DFT results

B3LYP run on Ag2Al2SeS3 [C2] finished: V/N = 23 Å³/atom
DFT-LDA run on Cd2Mg4S5Se [R3m] finished: V/N = 24 Å³/atom
r2SCAN meta-GGA run on orthorhombic Fe₂BiSbO₈ [Immm] (remark: not the ground state) finished: V/N = 12 Å³/atom
r2SCAN+rVV10 run on orthorhombic BaLaNiPd [Pmmn] finished: V/N = 27 Å³/atom
SevenNet-l3i5 (machine-learned potential) run on rhombohedral Ge₄SSeTe₂ [R3m], at p = 3 GPa finished: V/N = 23 Å³/atom
DFT (PBEsol) run on trigonal HfAl₂C₂ [P3m1] finished: V/N = 13 Å³/atom
r2SCAN+rVV10 run on monoclinic PbLaAgTe₃ [P2₁/m] finished: V/N = 32 Å³/atom
r2SCAN+rVV10 run on Na3InF6 [P21/c] finished: V/N = 13 Å³/atom